crystal; symmetry; theory; result
HfAl₂; P6/mmm; OFR2; "cell volume V 51.58 Å³; number of atoms in the cell 3"
Ba₂TiSnO₆; P4/mmm; PBE; cell volume V (Z = 1) 139.1 Å³
Sr₅CaAg₆; Immm; r2SCAN; cell volume V (24 atoms) 692.2 Å³
TaVO5; P4/n; PBEsol; cell volume V (Z = 2) 184.2 Å³
BPSO₃; P1; PBEsol; "cell volume V 77.02 Å³; number of atoms in the cell 6"
MgTi₃Ru₄; R-3m; PET-OMat-S (machine-learned potential); cell volume V (hexagonal axes, 24 atoms) 352.5 Å³
Ca₄TeSIBr; P2/m; r2SCAN+D3(BJ)-ATM+SOC; "cell volume V 227.4 Å³; number of formula units Z 1"
MgHfNi₂; Fm-3m; HSE06; "cell volume V (16 atoms) 236.1 Å³; volume per atom 14.76 Å³"